Simulation summary

orthorhombic lithium gallium selenide (P212121) by r2SCAN+rVV10 → total spin moment 0.00 μB per formula unit
tetragonal MgZnS2 (I-42d) by r²SCAN → total spin moment 0.00 μB per formula unit
Ti7C6 (R-3m) by r²SCAN (remark: the magnetic order is undecided) → total spin moment 1.10 μB per formula unit
cubic PbRuO3 (Pm-3m) by r²SCAN (remark: doubtful; another spin order may be lower) → total spin moment 2.22 μB per formula unit
RbV3TaO9 (Pmn21) by r²SCAN (remark: another spin order may be lower) → total spin moment 3.00 μB per formula unit
IrIn2BiO8 (Cmmm) by rSCAN (remark: other calculations of this phase find no net moment) → total spin moment 2.00 μB per formula unit
tetragonal Ag2InGaS4 (I-4) by r2SCAN+rVV10 → total spin moment 0.00 μB per formula unit
trigonal LiSmSe2 (P3m1) by r2SCAN+rVV10 (remark: 4f moments left out) → total spin moment 0.00 μB per formula unit
NbReSi4 (P4/mmm) by r²SCAN → total spin moment 0.00 μB per formula unit
cubic La3SnN (Pm-3m) by r2SCAN+rVV10 → total spin moment 0.00 μB per formula unit
rhombohedral GaSiSe3 (R-3) by HSE06+D3 → total spin moment 0.00 μB per formula unit
orthorhombic BiCdS2Cl (Pnma) by r²SCAN → total spin moment 0.00 μB per formula unit
orthorhombic cobalt aluminide (Imma) by r²SCAN → total spin moment 1.2 μB per formula unit
Na3Tb3ThCl16 (C2) by r²SCAN (remark: 4f moments left out) → total spin moment 0.00 μB per formula unit
hexagonal ZnNi5 (P-62m) by r²SCAN → total spin moment 2.62 μB per formula unit
tetragonal Rb2NbCl6 (I4/mmm) by r2SCAN+rVV10 → total spin moment 0.00 μB per formula unit
URuSb2 (P4/nmm) by PBEsol (remark: other calculations of this phase find no net moment) → total spin moment 1.22 μB per formula unit
monoclinic silica (C2/c) by PBE → total spin moment 0.00 μB per formula unit
LiMnTaO4 (P4322) by PBE+U → total spin moment 0.00 μB per formula unit
hexagonal EuAuBi (P63/mmc) by PBEsol+SOC (remark: another spin order may be lower) → total spin moment 6.92 μB per formula unit
Li5TaO5 (C2/m) by r²SCAN → total spin moment 0.00 μB per formula unit
tetragonal thorium nitride chloride (P4/nmm) by r2SCAN+rVV10 → total spin moment 0.00 μB per formula unit
tetragonal Nb6AlPb (P4/nmm) by r²SCAN → total spin moment 0.00 μB per formula unit
tetragonal Cs2NiBr5 (I4mm) by PBEsol+SOC → total spin moment 0.99 μB per formula unit